First-principles data

| crystal | space group | method | remark | result |
|---|---|---|---|---|
| Mn5SnO8 | C2 | r²SCAN+U | - | elastic constant (C11) 193 GPa; elastic constant (C12) 137 GPa; elastic constant (C13) 114 GPa; elastic constant (C22) 209 GPa; elastic constant (C23) 120 GPa; elastic constant (C33) 166 GPa |
| SrCaCuGe2Si | Fmmm | r2SCAN | - | elastic constant (C11) 173 GPa; elastic constant (C12) 18.9 GPa; elastic constant (C13) 41.9 GPa; elastic constant (C22) 101 GPa; elastic constant (C23) 19.5 GPa; elastic constant (C33) 163 GPa |
| MgHfZn6 | Amm2 | r2SCAN | - | elastic constant (C44) 22.5 GPa; elastic constant (C55) 55.1 GPa; elastic constant (C66) 63.2 GPa |
| YAu4Si2 | Cmmm | r2SCAN | - | elastic constant (C11) 171 GPa; elastic constant (C12) 118 GPa; elastic constant (C13) 71.0 GPa; elastic constant (C22) 179 GPa; elastic constant (C23) 120 GPa; elastic constant (C33) 176 GPa |
| La2RhSi3 | P6/mmm | r2SCAN | - | elastic constant (C11) 211 GPa; elastic constant (C12) 72.4 GPa; elastic constant (C13) 50.4 GPa; elastic constant (C33) 149 GPa; elastic constant (C44) 50.9 GPa |
| LaCoF5 | C2/c | r²SCAN+U | - | elastic constant (C11) 183 GPa; elastic constant (C12) 34.7 GPa; elastic constant (C13) 66.1 GPa; elastic constant (C22) 120 GPa; elastic constant (C23) 63.3 GPa; elastic constant (C33) 110 GPa |
| Sr2ZrVO6 | P2_1/c | r²SCAN+U | - | elastic constant (C46) -6.7 GPa |
| Pb2CoWO6 (lead cobalt tungstate) | C2/m | r²SCAN+U | - | elastic constant (C11) 242 GPa; elastic constant (C12) 112 GPa; elastic constant (C13) 115 GPa; elastic constant (C22) 224 GPa; elastic constant (C23) 98.9 GPa; elastic constant (C33) 229 GPa |
| Cu6NiGeS8 | F-43m | r2SCAN | - | elastic constant (C11) 109 GPa; elastic constant (C12) 75.1 GPa; elastic constant (C44) 37.3 GPa |
| InGa2 | P6_3/mmc | r2SCAN | elastically unstable | elastic constant (C11) 48.8 GPa; elastic constant (C12) 48.8 GPa; elastic constant (C13) 46.1 GPa; elastic constant (C33) 67.2 GPa; elastic constant (C44) -0.6 GPa |
| Ag2AuZn5 | I4/mmm | r2SCAN | - | elastic constant (C11) 152 GPa; elastic constant (C12) 74.9 GPa; elastic constant (C13) 109 GPa; elastic constant (C33) 117 GPa; elastic constant (C44) 58.6 GPa; elastic constant (C66) 33.7 GPa |
| Ba4LaPd3O12 | C2/m | r2SCAN | - | elastic constant (C11) 150 GPa; elastic constant (C12) 61.0 GPa; elastic constant (C13) 85.1 GPa; elastic constant (C22) 154 GPa; elastic constant (C23) 79.5 GPa; elastic constant (C33) 189 GPa |
| Ba2Cu2CrF12 | P-1 | r²SCAN+U | - | elastic constant (C45) -4.1 GPa; elastic constant (C46) 0.5 GPa; elastic constant (C56) 0.1 GPa |
| AgMg2GeSe4 | I-42m | r²SCAN+rVV10 | - | elastic constant (C11) 62.7 GPa; elastic constant (C12) 46.5 GPa; elastic constant (C13) 45.0 GPa; elastic constant (C33) 51.4 GPa; elastic constant (C44) 9.4 GPa; elastic constant (C66) 9.6 GPa |
| Sr14Sn3As12 | R3 | r²SCAN+rVV10 and r²SCAN | - | elastic constant (C15) 0.7 GPa |
| YSb2 | Cmce | r²SCAN+rVV10 | - | elastic constant (C44) 33.5 GPa; elastic constant (C55) 24.5 GPa; elastic constant (C66) 25.7 GPa |